First-principles data

When cubic Li2AgSn (F-43m) is calculated with PBEsol, the bulk modulus K is 56 GPa.
We ran DD-r2SCANH with spin-orbit coupling on rhombohedral MgAl2Se4 (R-3m) and found that its computed E_g is 2.67 eV.